cesium metaphosphate in Pnma, No. 62
functional: DFT-r2SCAN
volumetric mass density: 3.55 g/cm3
energy relative to competing phases: 13 meV/atom
atomisation energy per atom: 4.96 eV atom⁻¹

rubidium bromide RbBr$_5$ in P4/nbm, No. 125
functional: DFT-r2SCAN
volumetric mass density: 3.91 g/cm3
energy relative to competing phases: 19 meV/atom
atomisation energy per atom: 1.92 eV atom⁻¹

copper niobium selenide in I$\bar{4}$2m, No. 121
functional: r2SCAN+rVV10
volumetric mass density: 5.80 g/cm3
energy relative to competing phases: 150 meV/atom
atomisation energy per atom: 4.18 eV atom⁻¹

Mg8Zr2As3Se7 in R3m, no spin
functional: r2SCAN+rVV10
volumetric mass density: 4.72 g/cm3
atomisation energy per atom: 4.08 eV atom⁻¹
DOS at E$_F$: 0.12 per eV per atom

Na$_2$VO(P$_2$O$_7$) in P4bm, No. 100
functional: r2SCAN+U
volumetric mass density: 2.87 g/cm3
energy relative to competing phases: 48 meV/atom

scandium iron carbide Sc$_3$FeC$_4$ in Immm, No. 71
functional: DFT-PBE
volumetric mass density: 4.45 g/cm3
energy relative to competing phases: -80 meV/atom
atomisation energy per atom: 6.54 eV atom⁻¹
DOS at E$_F$: 0.31 per eV per atom

KBC$_2$N$_4$ in I$\bar{4}$2d, No. 122
functional: DFT-r2SCAN
volumetric mass density: 1.93 g/cm3
energy relative to competing phases: 126 meV/atom
atomisation energy per atom: 5.59 eV atom⁻¹

lanthanum dialuminide in I4$_1$/amd, No. 141
functional: DFT-r2SCAN
volumetric mass density: 4.16 g/cm3
energy relative to competing phases: 38 meV/atom
atomisation energy per atom: 4.21 eV atom⁻¹
DOS at E$_F$: 0.70 per eV per atom
measured: LaAl2 (Fd-3m): density 4.74 g/cm³ (X-ray density)

NaScSiO4 in R-3
functional: DFT-r2SCAN
volumetric mass density: 2.73 g/cm3
atomisation energy per atom: 6.05 eV atom⁻¹

potassium lanthanum cadmium arsenide KLaCdAs$_2$ in Cmc2$_1$, No. 36
functional: r2SCAN+rVV10
volumetric mass density: 5.14 g/cm3
energy relative to competing phases: 128 meV/atom
atomisation energy per atom: 3.46 eV atom⁻¹

strontium gold phosphide SrAuP in P6$_3$/mmc, No. 194
functional: r2SCAN+rVV10
volumetric mass density: 7.67 g/cm3
energy relative to competing phases: -111 meV/atom
atomisation energy per atom: 4.15 eV atom⁻¹
DOS at E$_F$: 0.05 per eV per atom

PbMnSi$_2$O$_6$ in C2/c, No. 15
functional: r2SCAN+U
volumetric mass density: 5.56 g/cm3

SmPd5Ge in P4/mmm
functional: DFT-PBE
volumetric mass density: 10.22 g/cm3
energy relative to competing phases: -10 meV/atom
DOS at E$_F$: 0.15 per eV per atom

zirconium aluminum carbide Zr$_4$Al$_3$C$_6$ in P$\bar{6}$m2, No. 187
functional: DFT-r2SCAN
volumetric mass density: 5.31 g/cm3
energy relative to competing phases: 107 meV/atom
atomisation energy per atom: 6.73 eV atom⁻¹
DOS at E$_F$: 0.17 per eV per atom

LiSrBi intermetallic in Pnma, No. 62
functional: r2SCAN+rVV10
volumetric mass density: 5.88 g/cm3
energy relative to competing phases: -91 meV/atom
atomisation energy per atom: 3.05 eV atom⁻¹

cesium iodate in I$\bar{4}$3m, No. 217
functional: r2SCAN+rVV10
volumetric mass density: 5.18 g/cm3
energy relative to competing phases: -85 meV/atom
atomisation energy per atom: 3.24 eV atom⁻¹
measured: CsIO3 (cubic, Pm-3m): density 4.85 g/cm³

YThRu$_4$ intermetallic in F$\bar{4}$3m, No. 216
functional: DFT-r2SCAN
volumetric mass density: 11.06 g/cm3
energy relative to competing phases: 51 meV/atom
atomisation energy per atom: 6.16 eV atom⁻¹
DOS at E$_F$: 0.54 per eV per atom

Ca$_3$Tm intermetallic in P6$_3$/mmc, No. 194
functional: DFT-PBE
volumetric mass density: 3.13 g/cm3
energy relative to competing phases: 145 meV/atom
DOS at E$_F$: 1.88 per eV per atom

α-lithium nitride
functional: DFT-r2SCAN
volumetric mass density: 1.33 g/cm3
energy relative to competing phases: -252 meV/atom
atomisation energy per atom: 2.83 eV atom⁻¹
measured: density 1.27 g/cm³ (hexagonal, 298 K)

dolomite-type SrSn(BO$_3$)$_2$ in R$\bar{3}$, No. 148
functional: r2SCAN+rVV10
volumetric mass density: 4.56 g/cm3
energy relative to competing phases: -11 meV/atom
atomisation energy per atom: 6.19 eV atom⁻¹

Cd3TeO6 in P21/c
functional: DFT-r2SCAN
volumetric mass density: 7.42 g/cm3
energy relative to competing phases: 10 meV/atom
atomisation energy per atom: 3.56 eV atom⁻¹

Ti$_5$ReMn$_2$ intermetallic in I4/mmm, No. 139
functional: DFT-r2SCAN
volumetric mass density: 7.13 g/cm3
atomisation energy per atom: 4.84 eV atom⁻¹
DOS at E$_F$: 0.918 per eV per atom

LiGaSi$_2$O$_6$ in Pma2, No. 28
functional: DFT-r2SCAN
volumetric mass density: 2.92 g/cm3
energy relative to competing phases: 29 meV/atom
atomisation energy per atom: 5.78 eV atom⁻¹

Rb$_2$PtBr$_2$Cl$_4$ in I4/mmm, No. 139
functional: DFT-PBE
volumetric mass density: 3.91 g/cm3
energy relative to competing phases: 3 meV/atom
atomisation energy per atom: 2.93 eV atom⁻¹